DFT results

| crystal | space group | theory | mass renormalisation factor within DMFT | Sommerfeld coefficient γ per formula unit from DMFT [mJ/(mol K²)] | largest instantaneous local magnetic moment along one axis from DMFT [μB] | maximum single-axis long-lived local moment of the paramagnetic phase from DMFT [μB] | Eg (DMFT, paramagnetic) [eV] |
|---|---|---|---|---|---|---|---|
| ScIr2O6 | P-31m | PBEsol+DMFT at 600 K, paramagnetic | 1.51 | 30.6 | 1.49 | 0.50 | 0.0 |